Calculated properties

Sr2C7P [P-1, no. 2]; r2SCAN meta-GGA; magnetic moment: 0.00 μB/formula unit
EuGeN2 [Cmce, no. 64]; PBE+U (remark: another spin order may be lower); magnetic moment: 7.0 μB/formula unit
Al2Te3 [Cc, no. 9]; r2SCAN meta-GGA; magnetic moment: 0.00 μB/formula unit
Fe4LuGe2 [P42/mnm, no. 136]; DFT (PBEsol); magnetic moment: 3.61 μB/formula unit
SnGa4As2Te [I-42m, no. 121]; r2SCAN+rVV10; magnetic moment: 0.00 μB/formula unit
Co4LaSi3P9 [R3, no. 146]; r2SCAN meta-GGA; magnetic moment: 0.00 μB/formula unit
V2ZrSe4 [C2/m, no. 12]; r2SCAN+rVV10; magnetic moment: 0.00 μB/formula unit
SnNiO3 [Ibca, no. 73]; HSE06 hybrid DFT; magnetic moment: 0.00 μB/formula unit
Eu2AuAsP [Cmc21]; PBE+U (remark: another spin order may be lower); magnetic moment: 13.88 μB/formula unit
NpO2 [Fm-3m]; HSEsol; magnetic moment: 3.0 μB/formula unit
AlGa3N4 [P63mc, no. 186]; r2SCAN meta-GGA; magnetic moment: 0.00 μB/formula unit
Ru2SrBaO6 [Imm2, no. 44]; DFT-LDA (remark: another spin order may be lower); magnetic moment: 2.86 μB/formula unit
BeLaCl5 [C2/c, no. 15]; r2SCAN+rVV10; magnetic moment: 0.00 μB/formula unit
L10 PtFe [P4/mmm, no. 123]; WC; magnetic moment: 3.19 μB/formula unit
Cr4NiZnSe8 [F-43m, no. 216]; r2SCAN meta-GGA; magnetic moment: 10.00 μB/formula unit
CaPbZrTiO6 [P21]; r2SCANh; magnetic moment: 0.00 μB/formula unit
Ca3Ge [Pnma, no. 62]; DFT (PBE); magnetic moment: 0.00 μB/formula unit
Rh8Ga7MnF48 [P-1, no. 2]; r2SCAN0 (remark: the magnetic order is undecided); magnetic moment: 4.00 μB/formula unit
Li2MnSi2O6 [Fdd2]; r2SCAN+U; magnetic moment: 0.00 μB/formula unit
MgBaLi3 [C2, no. 5]; r2SCAN meta-GGA; magnetic moment: 0.49 μB/formula unit
Sn2Pb2Sr [Cmcm, no. 63]; r2SCAN meta-GGA; magnetic moment: 0.00 μB/formula unit
Zr3Co8Ir [R3m]; r2SCAN meta-GGA; magnetic moment: 10.88 μB/formula unit
NaCl-type BaTe; r2SCAN+rVV10; magnetic moment: 0.00 μB/formula unit
L12 CoNi3 [Pm-3m, no. 221]; r2SCAN meta-GGA; magnetic moment: 4.13 μB/formula unit
Dy-211 (CuDy2BaO5); B3LYP (remark: in its own antiferromagnetic order; 4f moments left out); magnetic moment: 0.00 μB/formula unit
Ru10Ta19Sr [P4/mmm, no. 123]; r2SCAN meta-GGA (remark: the magnetic order is undecided); magnetic moment: 0.91 μB/formula unit
NiMgRbF6 [Imma, no. 74]; PBE+U; magnetic moment: 0.00 μB/formula unit
ZnMn4Zr5 [P4/mmm, no. 123]; r2SCAN meta-GGA; magnetic moment: 0.00 μB/formula unit
Ti3CaS6 [P-31m, no. 162]; r2SCAN meta-GGA (remark: the magnetic order is undecided); magnetic moment: 0.00 μB/formula unit
Sn3ScF9 [R-3, no. 148]; r2SCAN+rVV10; magnetic moment: 0.00 μB/formula unit
ZrBrCl [P-6m2]; vdW-DF-cx; magnetic moment: 0.00 μB/formula unit
TlAlF4 [P2/c]; r2SCAN meta-GGA; magnetic moment: 0.00 μB/formula unit